* Fe2CoNi (space group Pmma): MEAM (force field) (remark: doubtful: it relaxed to a cell whose proportions differ from the given one's by over 8%) conventional cell volume 91.69 Å³, number of atoms in the cell 8
* In3O2 (space group P-3m1): GGA-PBEsol unit cell volume (Z = 1) 89.90 Å³
* LaRhPb3 (space group I4mm): HSE unit cell volume 273.2 Å³, number of formula units Z 2, volume per atom 27.32 Å³
* fcc Ti: CHGNet 0.3.0 (machine-learned potential) unit-cell volume 69.74 Å³, number of atoms in the cell 4
* Cs3Cu2I5 (space group Pnma): r²SCAN volume of the conventional unit cell (Z = 4) 1746 Å³, volume per atom 43.66 Å³
* MgRu2CoC (space group P4/mmm): BLYP cell volume V 65.15 Å³, number of atoms in the cell 5
* Pb2HgSnTe4 (space group P4mm): PET-OMat-S (machine-learned potential) unit cell volume (8 atoms) 267.1 Å³, volume per atom 33.38 Å³
* SiPo (space group R3m): r²SCAN+rVV10 cell volume V (hexagonal axes) 165.1 Å³, number of atoms in the cell 6
* ScTaPt2 (space group Amm2): r²SCAN unit cell volume (Z = 2) 137.4 Å³
* ScTi2Mn (space group P4/nmm): r²SCAN conventional cell volume 137.4 Å³, number of atoms in the cell 8
* CoNbO3 (space group R-3): MACE-MPA-0 (machine-learned potential) unit cell volume (hexagonal axes) 349.0 Å³, number of formula units Z 6
* TiTa2Sb (space group P42/mmc): SevenNet-0 (machine-learned potential) unit cell volume (Z = 2) 147.5 Å³
* MnTa2S6 (space group C2/m): rVV10 cell volume (Z = 2) 353.6 Å³
* Ca3Nb2O8 (space group R-3m): HSE unit-cell volume (hexagonal axes, 39 atoms) 565.5 Å³
* RbCuMgSe2 (space group Cmme): r²SCAN+rVV10 unit cell volume 527.8 Å³, number of atoms in the cell 20
* KRbAg2O4 (space group Amm2): optPBE-vdW unit cell volume (16 atoms) 327.3 Å³
* BaCa3O4 (space group C2/m): GGA-PBEsol unit cell volume (16 atoms) 246.8 Å³, volume per atom 15.42 Å³
* Eu2Ni12SiP6 (space group P-6): PBE+U cell volume V 268.4 Å³, number of formula units Z 1, volume per atom 12.78 Å³
* BaCa2TiO5 (space group I4/mcm): r²SCAN+U cell volume 523.8 Å³, number of formula units Z 4, volume per atom 14.55 Å³
* PbZn4S3Se2 (space group R3m): r²SCAN volume of the unit cell (hexagonal axes, Z = 3) 700.6 Å³
* Li7Pt2 (space group P-31m): GGA-PBEsol cell volume (Z = 1) 135.8 Å³, volume per atom 15.09 Å³
* Ba3PdSb2 (space group Pnma): r²SCAN+rVV10 unit cell volume (24 atoms) 859.4 Å³, volume per atom 35.81 Å³
* Cs2Na2OI2 (space group I4/mmm): r²SCAN+D3(BJ) conventional cell volume 476.4 Å³, number of formula units Z 2
* Ti4CuHg3 (space group I4/mmm): r²SCAN volume of the conventional unit cell 280.6 Å³, number of formula units Z 2, volume per atom 17.53 Å³
* brushite CaHPO4·2H2O: r²SCAN+rVV10 volume of the unit cell 475.3 Å³, number of formula units Z 4, volume per atom 9.140 Å³
* FeB-type HfSi: revPBE+D3 unit-cell volume 131.4 Å³, number of formula units Z 4
* HfCuGe (space group I4/mmm): GGA-PBEsol volume of the conventional unit cell 187.2 Å³, number of atoms in the cell 12, volume per atom 15.60 Å³
* ZrNiSi2 (space group P4/nmm): PET-OMAD-S (machine-learned potential) unit cell volume (8 atoms) 118.8 Å³
* CoCu3In4 (space group P4/mmm): GGA-PBEsol unit cell volume (8 atoms) 128.1 Å³, volume per atom 16.02 Å³
* Nb2WMoSe8 (space group Pmm2): r²SCAN+D3(BJ) unit cell volume (12 atoms) 255.4 Å³, volume per atom 21.28 Å³
* ScHf4Rh5 (space group P4/mmm): PET-MAD-S 1.6 (machine-learned potential) unit cell volume (10 atoms) 172.7 Å³
* Sn2TeSe (space group P2_1/c): r²SCAN+rVV10 unit-cell volume 480.6 Å³, number of formula units Z 4